{"compound": "Na3RuH7", "space_group": "#136", "method": "DFT-r2SCAN", "vibrational entropy (50 K) [J/(mol K)]": 18, "vibrational entropy (100 K) [J/(mol K)]": 56, "vibrational entropy (200 K) [J/(mol K)]": 121, "vibrational entropy (298 K) [J/(mol K)]": 174, "vibrational entropy (600 K) [J/(mol K)]": 296, "vibrational entropy (1000 K) [J/(mol K)]": 410}
{"compound": "PtTe2S6", "space_group": "#12", "method": "r2SCAN+rVV10", "vibrational entropy (50 K) [J/(mol K)]": 35.1, "vibrational entropy (100 K) [J/(mol K)]": 92.7, "vibrational entropy (200 K) [J/(mol K)]": 199.8, "vibrational entropy (298 K) [J/(mol K)]": 277.2, "vibrational entropy (600 K) [J/(mol K)]": 426.6, "vibrational entropy (1000 K) [J/(mol K)]": 539.1}
{"compound": "D019 MoRh3", "space_group": "#194", "method": "DFT-r2SCAN", "vibrational entropy (50 K) [J/(mol K)]": 6.0, "vibrational entropy (100 K) [J/(mol K)]": 32.4, "vibrational entropy (200 K) [J/(mol K)]": 84.0, "vibrational entropy (298 K) [J/(mol K)]": 120.0, "vibrational entropy (600 K) [J/(mol K)]": 187.6, "vibrational entropy (1000 K) [J/(mol K)]": 238.0}
{"compound": "Na2CdCl4", "space_group": "Pbam", "method": "DFT-r2SCAN", "vibrational entropy (50 K) [J/(mol K)]": 34.3, "vibrational entropy (100 K) [J/(mol K)]": 100.1, "vibrational entropy (200 K) [J/(mol K)]": 200.2, "vibrational entropy (298 K) [J/(mol K)]": 265.3, "vibrational entropy (600 K) [J/(mol K)]": 385.0, "vibrational entropy (1000 K) [J/(mol K)]": 473.2}
{"compound": "Cs2IrOCl5", "space_group": "#63", "method": "r2SCAN+rVV10", "vibrational entropy (50 K) [J/(mol K)]": 68.4, "vibrational entropy (100 K) [J/(mol K)]": 150.3, "vibrational entropy (200 K) [J/(mol K)]": 270.0, "vibrational entropy (298 K) [J/(mol K)]": 349.2, "vibrational entropy (600 K) [J/(mol K)]": 498.6, "vibrational entropy (1000 K) [J/(mol K)]": 612.0}
{"compound": "BiIn2SbTe4", "space_group": "#10", "method": "r2SCAN+rVV10", "vibrational entropy (50 K) [J/(mol K)]": 93.6, "vibrational entropy (100 K) [J/(mol K)]": 204.8, "vibrational entropy (200 K) [J/(mol K)]": 335.2, "vibrational entropy (298 K) [J/(mol K)]": 412.8, "vibrational entropy (600 K) [J/(mol K)]": 552.0, "vibrational entropy (1000 K) [J/(mol K)]": 653.6}
{"compound": "Al2SnO4", "space_group": "Ama2", "method": "DFT-r2SCAN", "vibrational entropy (50 K) [J/(mol K)]": 10.5, "vibrational entropy (100 K) [J/(mol K)]": 35.0, "vibrational entropy (200 K) [J/(mol K)]": 84.7, "vibrational entropy (298 K) [J/(mol K)]": 127.4, "vibrational entropy (600 K) [J/(mol K)]": 226.8, "vibrational entropy (1000 K) [J/(mol K)]": 310.1}
{"compound": "Cu2GaAlS4", "space_group": "I-42m", "method": "DFT-r2SCAN", "vibrational entropy (50 K) [J/(mol K)]": 21.6, "vibrational entropy (100 K) [J/(mol K)]": 68.8, "vibrational entropy (200 K) [J/(mol K)]": 156.0, "vibrational entropy (298 K) [J/(mol K)]": 222.4, "vibrational entropy (600 K) [J/(mol K)]": 352.8, "vibrational entropy (1000 K) [J/(mol K)]": 452.0}
{"compound": "Mg2Cd3TeS4", "space_group": "#119", "method": "r2SCAN+rVV10", "vibrational entropy (50 K) [J/(mol K)]": 54, "vibrational entropy (100 K) [J/(mol K)]": 130, "vibrational entropy (200 K) [J/(mol K)]": 254, "vibrational entropy (298 K) [J/(mol K)]": 341, "vibrational entropy (600 K) [J/(mol K)]": 508, "vibrational entropy (1000 K) [J/(mol K)]": 633}
{"compound": "defect chalcopyrite ZnGa2Se4", "space_group": "#82", "method": "DFT-r2SCAN", "vibrational entropy (50 K) [J/(mol K)]": 31.5, "vibrational entropy (100 K) [J/(mol K)]": 90.3, "vibrational entropy (200 K) [J/(mol K)]": 184.8, "vibrational entropy (298 K) [J/(mol K)]": 248.5, "vibrational entropy (600 K) [J/(mol K)]": 366.8, "vibrational entropy (1000 K) [J/(mol K)]": 455.7}
{"compound": "(H3O)LiSO4", "space_group": "#33", "method": "DFT-r2SCAN", "vibrational entropy (50 K) [J/(mol K)]": 12, "vibrational entropy (100 K) [J/(mol K)]": 38, "vibrational entropy (200 K) [J/(mol K)]": 89, "vibrational entropy (298 K) [J/(mol K)]": 134, "vibrational entropy (600 K) [J/(mol K)]": 242, "vibrational entropy (1000 K) [J/(mol K)]": 343}
{"compound": "HfSnO3", "space_group": "#148", "method": "r2SCAN+rVV10", "vibrational entropy (50 K) [J/(mol K)]": 13.0, "vibrational entropy (100 K) [J/(mol K)]": 36.5, "vibrational entropy (200 K) [J/(mol K)]": 81.5, "vibrational entropy (298 K) [J/(mol K)]": 118.0, "vibrational entropy (600 K) [J/(mol K)]": 195.0, "vibrational entropy (1000 K) [J/(mol K)]": 256.5}
{"compound": "WMo3Te4S4", "space_group": "#187", "method": "r2SCAN+rVV10", "vibrational entropy (50 K) [J/(mol K)]": 30, "vibrational entropy (100 K) [J/(mol K)]": 103, "vibrational entropy (200 K) [J/(mol K)]": 241, "vibrational entropy (298 K) [J/(mol K)]": 343, "vibrational entropy (600 K) [J/(mol K)]": 541, "vibrational entropy (1000 K) [J/(mol K)]": 692}
{"compound": "MgIrO4", "space_group": "Pnc2", "method": "DFT-r2SCAN", "vibrational entropy (100 K) [J/(mol K)]": 18.0, "vibrational entropy (200 K) [J/(mol K)]": 57.6, "vibrational entropy (298 K) [J/(mol K)]": 96.0, "vibrational entropy (600 K) [J/(mol K)]": 183.0, "vibrational entropy (1000 K) [J/(mol K)]": 255.6}
{"compound": "YZr4O9", "space_group": "#1", "method": "DFT-r2SCAN", "vibrational entropy (50 K) [J/(mol K)]": 13, "vibrational entropy (100 K) [J/(mol K)]": 56, "vibrational entropy (200 K) [J/(mol K)]": 164, "vibrational entropy (298 K) [J/(mol K)]": 260, "vibrational entropy (600 K) [J/(mol K)]": 473, "vibrational entropy (1000 K) [J/(mol K)]": 644}
{"compound": "Mo3Al8", "space_group": "#12", "method": "DFT-r2SCAN", "vibrational entropy (50 K) [J/(mol K)]": 7, "vibrational entropy (100 K) [J/(mol K)]": 44, "vibrational entropy (200 K) [J/(mol K)]": 148, "vibrational entropy (298 K) [J/(mol K)]": 235, "vibrational entropy (600 K) [J/(mol K)]": 412, "vibrational entropy (1000 K) [J/(mol K)]": 549}
{"compound": "BaGeIrO6", "space_group": "#149", "method": "DFT-r2SCAN", "vibrational entropy (50 K) [J/(mol K)]": 18.9, "vibrational entropy (100 K) [J/(mol K)]": 54.9, "vibrational entropy (200 K) [J/(mol K)]": 125.1, "vibrational entropy (298 K) [J/(mol K)]": 185.4, "vibrational entropy (600 K) [J/(mol K)]": 318.6, "vibrational entropy (1000 K) [J/(mol K)]": 427.5}
{"compound": "C12H8S4", "space_group": "#2", "method": "r2SCAN+rVV10", "vibrational entropy (50 K) [J/(mol K)]": 38, "vibrational entropy (100 K) [J/(mol K)]": 94, "vibrational entropy (200 K) [J/(mol K)]": 190, "vibrational entropy (298 K) [J/(mol K)]": 274, "vibrational entropy (600 K) [J/(mol K)]": 499, "vibrational entropy (1000 K) [J/(mol K)]": 725}
{"compound": "Cu2As2Se5", "space_group": "#12", "method": "r2SCAN+rVV10", "vibrational entropy (50 K) [J/(mol K)]": 66.6, "vibrational entropy (100 K) [J/(mol K)]": 155.7, "vibrational entropy (200 K) [J/(mol K)]": 283.5, "vibrational entropy (298 K) [J/(mol K)]": 367.2, "vibrational entropy (600 K) [J/(mol K)]": 520.2, "vibrational entropy (1000 K) [J/(mol K)]": 634.5}
{"compound": "Cs3P6N11", "space_group": "#213", "method": "DFT-r2SCAN", "vibrational entropy (50 K) [J/(mol K)]": 44, "vibrational entropy (100 K) [J/(mol K)]": 108, "vibrational entropy (200 K) [J/(mol K)]": 224, "vibrational entropy (298 K) [J/(mol K)]": 326, "vibrational entropy (600 K) [J/(mol K)]": 580, "vibrational entropy (1000 K) [J/(mol K)]": 806}
{"compound": "TmZn2", "space_group": "#74", "method": "DFT-r2SCAN", "vibrational entropy (50 K) [J/(mol K)]": 15.9, "vibrational entropy (100 K) [J/(mol K)]": 47.1, "vibrational entropy (200 K) [J/(mol K)]": 91.5, "vibrational entropy (298 K) [J/(mol K)]": 120.0, "vibrational entropy (600 K) [J/(mol K)]": 171.3, "vibrational entropy (1000 K) [J/(mol K)]": 209.4}
{"compound": "Tl2VBr2Cl4", "space_group": "C2/m", "method": "r2SCAN+U+rVV10", "vibrational entropy (50 K) [J/(mol K)]": 97.2, "vibrational entropy (100 K) [J/(mol K)]": 192.6, "vibrational entropy (200 K) [J/(mol K)]": 321.3, "vibrational entropy (298 K) [J/(mol K)]": 405.0, "vibrational entropy (600 K) [J/(mol K)]": 558.0, "vibrational entropy (1000 K) [J/(mol K)]": 671.4}
{"compound": "Gd5V2O12", "space_group": "#5", "method": "r2SCAN+U", "vibrational entropy (50 K) [J/(mol K)]": 27, "vibrational entropy (100 K) [J/(mol K)]": 97, "vibrational entropy (200 K) [J/(mol K)]": 255, "vibrational entropy (298 K) [J/(mol K)]": 390, "vibrational entropy (600 K) [J/(mol K)]": 678, "vibrational entropy (1000 K) [J/(mol K)]": 912}
{"compound": "MgInGaTe4", "space_group": "#82", "method": "r2SCAN+rVV10", "vibrational entropy (50 K) [J/(mol K)]": 56.0, "vibrational entropy (100 K) [J/(mol K)]": 128.1, "vibrational entropy (200 K) [J/(mol K)]": 229.6, "vibrational entropy (298 K) [J/(mol K)]": 294.7, "vibrational entropy (600 K) [J/(mol K)]": 414.4, "vibrational entropy (1000 K) [J/(mol K)]": 502.6}
{"compound": "BaAg2SnF8", "space_group": "#10", "method": "DFT-r2SCAN", "vibrational entropy (50 K) [J/(mol K)]": 60, "vibrational entropy (100 K) [J/(mol K)]": 148, "vibrational entropy (200 K) [J/(mol K)]": 288, "vibrational entropy (298 K) [J/(mol K)]": 389, "vibrational entropy (600 K) [J/(mol K)]": 584, "vibrational entropy (1000 K) [J/(mol K)]": 734}
{"compound": "Ba3Zn3(TeO6)(PO4)2", "space_group": "P321", "method": "DFT-r2SCAN", "vibrational entropy (50 K) [J/(mol K)]": 53, "vibrational entropy (100 K) [J/(mol K)]": 161, "vibrational entropy (200 K) [J/(mol K)]": 354, "vibrational entropy (298 K) [J/(mol K)]": 508, "vibrational entropy (600 K) [J/(mol K)]": 840, "vibrational entropy (1000 K) [J/(mol K)]": 1113}
{"compound": "cuspidine-type Gd4Ga2O9", "method": "DFT-r2SCAN", "vibrational entropy (50 K) [J/(mol K)]": 27, "vibrational entropy (100 K) [J/(mol K)]": 96, "vibrational entropy (200 K) [J/(mol K)]": 231, "vibrational entropy (298 K) [J/(mol K)]": 340, "vibrational entropy (600 K) [J/(mol K)]": 572, "vibrational entropy (1000 K) [J/(mol K)]": 754}
{"compound": "BaLaCuTe3", "space_group": "Pnma", "method": "r2SCAN+rVV10", "vibrational entropy (50 K) [J/(mol K)]": 52.2, "vibrational entropy (100 K) [J/(mol K)]": 126.6, "vibrational entropy (200 K) [J/(mol K)]": 221.4, "vibrational entropy (298 K) [J/(mol K)]": 279.0, "vibrational entropy (600 K) [J/(mol K)]": 382.8, "vibrational entropy (1000 K) [J/(mol K)]": 459.0}
{"compound": "In2TeS4", "space_group": "#87", "method": "r2SCAN+rVV10", "vibrational entropy (50 K) [J/(mol K)]": 37.8, "vibrational entropy (100 K) [J/(mol K)]": 92.4, "vibrational entropy (200 K) [J/(mol K)]": 180.6, "vibrational entropy (298 K) [J/(mol K)]": 242.2, "vibrational entropy (600 K) [J/(mol K)]": 359.1, "vibrational entropy (1000 K) [J/(mol K)]": 447.3}
{"compound": "Ag3NbTe2Se2", "space_group": "#35", "method": "r2SCAN+rVV10", "vibrational entropy (50 K) [J/(mol K)]": 68.8, "vibrational entropy (100 K) [J/(mol K)]": 150.4, "vibrational entropy (200 K) [J/(mol K)]": 266.4, "vibrational entropy (298 K) [J/(mol K)]": 341.6, "vibrational entropy (600 K) [J/(mol K)]": 477.6, "vibrational entropy (1000 K) [J/(mol K)]": 579.2}
{"compound": "Cs2ZrO3", "space_group": "Cmcm", "method": "DFT-r2SCAN", "vibrational entropy (50 K) [J/(mol K)]": 36.6, "vibrational entropy (100 K) [J/(mol K)]": 82.8, "vibrational entropy (200 K) [J/(mol K)]": 150.6, "vibrational entropy (298 K) [J/(mol K)]": 198.6, "vibrational entropy (600 K) [J/(mol K)]": 294.6, "vibrational entropy (1000 K) [J/(mol K)]": 369.0}
{"compound": "Sr2CrO4Cl", "space_group": "#57", "method": "r2SCAN+U", "vibrational entropy (50 K) [J/(mol K)]": 18.4, "vibrational entropy (100 K) [J/(mol K)]": 61.6, "vibrational entropy (200 K) [J/(mol K)]": 141.6, "vibrational entropy (298 K) [J/(mol K)]": 201.6, "vibrational entropy (600 K) [J/(mol K)]": 324.0, "vibrational entropy (1000 K) [J/(mol K)]": 421.6}